rev-vdW-DF2 gives Ag₂HgSnSe₄ [I4̄2m, tetragonal] a unit cell volume (Z = 2) of 465.2 Å³.
HSE06 hybrid DFT predicts that BiScO4 [I41md] has a conventional cell volume (24 atoms) of 307.4 Å³ and a volume per atom of 12.81 Å³.
r2SCAN meta-GGA predicts that La₈Co₃Pt₂ [C2/m, monoclinic] has a cell volume of 781.6 Å³ and a number of formula units Z of 2.
PET-OMat-S (machine-learned potential) gives ScGaN₂ [R3̄m, rhombohedral] a unit cell volume (hexagonal axes) of 128.1 Å³ and a number of formula units Z of 3.
MACE-MPA-0 (machine-learned potential) gives HfWN₂ [P6̄m2, hexagonal] a unit cell volume of 43.38 Å³ and a number of formula units Z of 1.
r2SCAN+rVV10 predicts that C₈H₄O₄Zn [P2₁/c, monoclinic] has a unit cell volume (Z = 4) of 703.1 Å³.
PBE+U gives Rb₂Co₃O₄ [C2/c, monoclinic] a cell volume V (36 atoms) of 577.4 Å³.
DFT (PBE) gives Bi2O2Se [I4/mmm] a volume of the unit cell (Z = 2) of 190.8 Å³.
r2SCANh predicts that GdRh₂Si₂ [I4/mmm, tetragonal] has a unit cell volume of 163.1 Å³ and a number of atoms in the cell of 10.
r2SCAN meta-GGA gives RhCu₆Zn [P6̄m2, hexagonal] a unit cell volume of 96.32 Å³, a number of formula units Z of 1 and a volume per atom of 12.04 Å³.
r2SCAN+rVV10 predicts that Cs₅BiHfO₃ [Cmc2₁, orthorhombic] has a cell volume (Z = 4) of 1497 Å³.
PET-MAD-S 1.6 (machine-learned potential) predicts that VW₇Mo₄Pd₄ [I4mm, tetragonal] has a unit cell volume (Z = 2) of 495.1 Å³.
optB88-vdW gives SbTaCl₈ [Cmmm, orthorhombic] a unit cell volume (20 atoms) of 545.9 Å³ and a volume per atom of 27.29 Å³.
DFT (PBE) predicts that SrNi₂Ge₂ [I4/mmm, tetragonal] has a cell volume (Z = 2) of 181.6 Å³.
r2SCAN+rVV10 predicts that ZrTaSnTe₆ [Cm, monoclinic] has a unit cell volume of 550.3 Å³ and a number of atoms in the cell of 18.
DFT (PBEsol) gives Sr₃ZnCuO₅ [Imm2, orthorhombic] a volume of the unit cell of 278.8 Å³ and a number of formula units Z of 2.